First-principles data

crystal & symmetry & system & method & remark & result \\
\hline
KF·2H$_{2}$O & Pmc2$_{1}$, no. 26 & - & r2SCAN+rVV10 & - & bulk modulus 26 GPa \\
MgPd2Al2 & P-3m1 & - & r2SCAN & - & interband ε2 (3 eV) 7.7; interband ε2 (5 eV) 4.9 \\
Ba3CdTi2O8 & P-3m1 & - & r2SCAN & - & calculated least direct gap 4.68 eV \\
Sr$_{3}$AlO$_{4}$F & I4/mcm, no. 140 & (1 1 2) facet, terminated by a half layer of Sr$_{4}$O$_{2}$, with 2 O beneath & r2SCAN & - & outer atoms move out from slab middle (O) -0.30 Å \\
2H-tungsten disulfide & P6$_{3}$/mmc, no. 194 & $\mathrm{Tm_{W}}$ & r2SCAN+rVV10 with HSE06 band edges & further charges may be stable & unpaired electrons outside 4f shells (charge 0) 1; unpaired electrons outside 4f shells (charge -1) 0.00 \\
dolomite-type CaSn(BO$_{3}$)$_{2}$ & - & $\mathrm{V_{O}}$ & DD-RSH-CAM & further charges may be stable & transition level above valence band (+2/0) 4.79 eV; transition level below conduction band (+2/0) 3.19 eV \\
Ca$_{11}$Re$_{4}$O$_{24}$ & I4$_{1}$, no. 80 & - & r2SCAN & - & electrons per atom (filled shells, Re 5d) 3.9; band centre from the Fermi level (filled shells, Re 5d) -6.93 eV; electrons per atom (filled shells, O 2p) 5.1; band centre from the Fermi level (filled shells, O 2p) -4.38 eV \\
Ag$_{3}$RuI$_{2}$F$_{6}$ & C2/m, no. 12 & - & r2SCAN & - & volume 20.3 Å³ per atom \\
ZnCoSnF$_{6}$ & P312, no. 149 & - & HSE06 & - & calculated band gap 4.54 eV \\
Y$_{6}$BSe$_{3}$S$_{2}$ & C2/m, no. 12 & - & r2SCAN & - & formation energy -1.94 eV per atom \\
orthorhombic bismuth metasilicate & Cmc2$_{1}$, no. 36 & - & DD-r2SCANH with spin-orbit coupling & - & excess of the least direct gap over the band gap by DD-r2SCANH 0.05 eV \\
C$_{10}$H$_{8}$Cl$_{2}$I$_{2}$N$_{2}$Pt & C2/c, no. 15 & - & r2SCAN+rVV10 shifted to the HSE06 gap & - & onset of direct absorption at 1 per μm 3.72 eV; calculated onset above band gap 0.08 eV; onset of direct absorption at 10 per μm 4.22 eV; direct absorption at 589 nm 0.00 per μm; efficiency of an ideal solar cell 0.5 μm thick by direct absorption 0.4 % \\